First-principles data

Within PBEsol, AuCa2Ni2 (Immm) is found to have a unit cell volume of 187.7 Å³ and a number of formula units Z of 2.

Within r²SCAN+rVV10, Cs2NdSe4Sm (P2/m) is found to have a volume of the unit cell (8 atoms) of 269.6 Å³.

SnSi3 (Pm) was studied in SevenNet-l3i5 (machine-learned potential), where its cell volume V equals 287.0 Å³, its number of formula units Z equals 3 and its volume per atom equals 23.92 Å³.

Within PBE+D3(BJ), ZnSe (P4/nmm) is found to have a unit cell volume (4 atoms) of 86.11 Å³.

Within SevenNet-l3i5 (machine-learned potential), Al5Ni2Rh (P2) is found to have a volume of the unit cell of 108.7 Å³, a number of atoms in the cell of 8 and a volume per atom of 13.59 Å³.

PbBF5 (Pmn21) was studied in SevenNet-0 (machine-learned potential), where its unit cell volume (14 atoms) equals 184.9 Å³.

Within r2SCAN, Ge2SeTe (R-3m) is found to have a unit cell volume (hexagonal axes) of 292.6 Å³ and a number of formula units Z of 3.

Within MACE-MPA-0 (machine-learned potential), WSnO4 (P4/mmm) is found to have a unit-cell volume of 64.55 Å³ and a number of atoms in the cell of 6.

CaInMg (P4/nmm) was studied in PET-OMat-S (machine-learned potential), where its volume of the unit cell (6 atoms) equals 169.5 Å³.

Within PBEsol, AgSbSe (Pnma) is found to have a volume of the unit cell (12 atoms) of 342.0 Å³ and a volume per atom of 28.50 Å³.

Within r2SCAN, K2Ni3Se4 (Fddd) is found to have a cell volume V of 1681 Å³ and a number of atoms in the cell of 72.

Within HSE06+D3, C10H4F2O2S (Pnma) is found to have a unit-cell volume (Z = 4) of 869.8 Å³.

NiV2O6 (P-1) was studied in r²SCAN+U, where its volume of the unit cell equals 293.5 Å³ and its number of formula units Z equals 3.

Within r²SCAN+rVV10, Al3Fe8 (R-3m) is found to have a conventional cell volume (hexagonal axes) of 397.3 Å³ and a number of formula units Z of 3.

Within PBEsol, HIrSSe (R3m) is found to have a unit cell volume (hexagonal axes, Z = 3) of 213.4 Å³.

NbO6Sr2Ti (P4/mmm) was studied in PBEsol, where its volume of the unit cell (Z = 1) equals 124.3 Å³ and its volume per atom equals 12.43 Å³.